Simulation summary

Sr2IrSiSe6 [P21, no. 4] by r2SCAN meta-GGA -> theoretical density 5.27 g cm⁻³, energy relative to competing phases 82 meV atom⁻¹, cohesive energy 4.23 eV atom⁻¹, density of states at the Fermi energy 0.15 per eV per atom
BaCaMgWN4 [P-1] by r2SCAN meta-GGA -> theoretical density 5.83 g cm⁻³, cohesive energy 5.23 eV atom⁻¹
CsDySb2Te5 [Pnma, no. 62] by r2SCAN+rVV10 -> theoretical density 5.91 g cm⁻³, energy relative to competing phases 11 meV atom⁻¹
AgInC4N4 [P-43m, no. 215] by r2SCAN meta-GGA -> theoretical density 2.067 g cm⁻³, average nearest-neighbor distance 1.362 Å, a-axis length 6.403 Å, average In-site bond length (4 nearest neighbors) 2.152 Å
Pt3InSn [R-3m, no. 166] by r2SCAN meta-GGA -> theoretical density 14.25 g cm⁻³, cohesive energy 5.06 eV atom⁻¹, density of states at the Fermi energy 0.279 per eV per atom
gallium(II) telluride [R-3m, no. 166] by r2SCAN+D3(BJ) -> theoretical density 5.381 g cm⁻³, average nearest-neighbor distance 2.541 Å, a-axis length 4.084 Å, c lattice constant 25.29 Å, average Te-site bond length (3 nearest neighbors) 2.666 Å; vs experimental value: GaTe (monoclinic, C2/m): density 5.44 g/cm³
Zr10Al6N [P-31m, no. 162], no spin by r2SCAN meta-GGA -> theoretical density 5.46 g cm⁻³, cohesive energy 5.51 eV atom⁻¹, density of states at the Fermi energy 0.986 per eV per atom
corundum-type titanium sesquioxide by r2SCAN meta-GGA -> theoretical density 4.63 g cm⁻³, energy relative to competing phases -21 meV atom⁻¹, cohesive energy 6.74 eV atom⁻¹; vs experimental value: density 4.56 g/cm³, cohesive energy 6.7 eV per atom (heat of atomization of crystalline solid)
MgRh31 [Pm-3m, no. 221] by r2SCAN meta-GGA -> theoretical density 12.11 g cm⁻³, energy relative to competing phases 13 meV atom⁻¹, cohesive energy 5.33 eV atom⁻¹, density of states at the Fermi energy 1.19 per eV per atom
amorphous 15.6La2O3·84.4TeO2 by r2SCAN+rVV10 (remark: a learned potential made the glass) -> mass per unit volume 5.55 g cm⁻³
Sn6SeS5 [C2/m, no. 12] by r2SCAN+rVV10 -> theoretical density 5.37 g cm⁻³
amorphous Fe50Co40B10 by r2SCAN meta-GGA (remark: a learned potential made the glass) -> density (d) 7.961 g cm⁻³, average number of nearest neighbors per atom 12.6, average bond length 2.504 Å, per-atom formation energy 0.0471 eV atom⁻¹
BaO3 [Aea2, no. 41] by r2SCAN meta-GGA -> theoretical density 4.58 g cm⁻³, energy relative to competing phases 103 meV atom⁻¹, cohesive energy 4.08 eV atom⁻¹
Zn2Rh3O8 [R-3m, no. 166] by r2SCAN meta-GGA -> theoretical density 6.39 g cm⁻³, energy relative to competing phases 113 meV atom⁻¹, cohesive energy 4.28 eV atom⁻¹
CsY(BH4)4 [I41/a, no. 88] by r2SCAN meta-GGA -> theoretical density 1.75 g cm⁻³
amorphous Ge28Se49S23 by r2SCAN+rVV10 (remark: a learned potential made the glass) -> density (d) 3.642 g cm⁻³, modulus of elasticity 13.673 GPa, average number of nearest neighbors per atom 2.567, average bond length 2.325 Å, per-atom formation energy -0.190 eV atom⁻¹
Cs3LiF4 [R-3c] by r2SCAN+rVV10 -> theoretical density 4.44 g cm⁻³, energy relative to competing phases 33 meV atom⁻¹, cohesive energy 3.90 eV atom⁻¹
Y4Rh3Au [P4/mmm] by r2SCAN meta-GGA -> theoretical density 8.63 g cm⁻³
Ge2RuO6 [P-31m, no. 162] by r2SCAN meta-GGA -> theoretical density 6.52 g cm⁻³, cohesive energy 4.95 eV atom⁻¹, density of states at the Fermi energy 0.101 per eV per atom
aluminium arsenate [I-4, no. 82] by r2SCAN meta-GGA -> theoretical density 2.82 g cm⁻³, energy relative to competing phases 13 meV atom⁻¹, cohesive energy 5.13 eV atom⁻¹; vs experimental value: AlAsO4 (alarsite, P3121): density 3.32 g/cm³
amorphous As39Se55S6 by r2SCAN+rVV10 (remark: a learned potential made the glass) -> mass per unit volume 4.30 g cm⁻³
Na4CdOF4 [P4/nmm, no. 129] by r2SCAN meta-GGA -> theoretical density 4.00 g cm⁻³, energy relative to competing phases 16 meV atom⁻¹, cohesive energy 3.77 eV atom⁻¹
Ti3GaC [Pm-3m] by r2SCAN meta-GGA -> theoretical density 5.25 g cm⁻³, energy relative to competing phases 54 meV atom⁻¹, cohesive energy 5.61 eV atom⁻¹, density of states at the Fermi energy 0.56 per eV per atom
MgCu2Ga4 [C2/m, no. 12] by r2SCAN meta-GGA (remark: elastically unstable) -> theoretical density 6.45 g cm⁻³
CdAl4Sb4S [R3m] by r2SCAN+rVV10 -> theoretical density 4.33 g cm⁻³, energy relative to competing phases 16 meV atom⁻¹, cohesive energy 3.42 eV atom⁻¹
Ni2Sc5SbO12 [I212121, no. 24] by r2SCAN+U+rVV10 -> theoretical density 4.74 g cm⁻³
Cd5Ga2Se8 [I-4m2] by r2SCAN+rVV10 -> theoretical density 5.48 g cm⁻³, energy relative to competing phases 24 meV atom⁻¹, cohesive energy 2.98 eV atom⁻¹
Ba2Ir2Al7Cd [P2/m, no. 10] by r2SCAN meta-GGA -> theoretical density 5.936 g cm⁻³, average nearest-neighbor distance 2.687 Å, a-axis length 7.914 Å, unit cell dimension b 4.139 Å, c lattice constant 8.224 Å, conventional unit-cell parameter β 94.14 deg
Sc5ZrN4 [C2/m, no. 12] by r2SCAN meta-GGA -> theoretical density 4.37 g cm⁻³, energy relative to competing phases 58 meV atom⁻¹, cohesive energy 6.20 eV atom⁻¹, density of states at the Fermi energy 0.31 per eV per atom
amorphous (Al2O3)0.8(Li2O)0.2 by r2SCAN+rVV10 (remark: a learned potential made the glass) -> mass per unit volume 2.90 g cm⁻³
FeTiSiO5 [Cc, no. 9] by r2SCAN+U -> theoretical density 3.84 g cm⁻³, energy relative to competing phases 15 meV atom⁻¹
MgZr3N [P3m1, no. 156] by r2SCAN meta-GGA -> theoretical density 5.38 g cm⁻³, energy relative to competing phases 91 meV atom⁻¹, cohesive energy 5.46 eV atom⁻¹, density of states at the Fermi energy 0.68 per eV per atom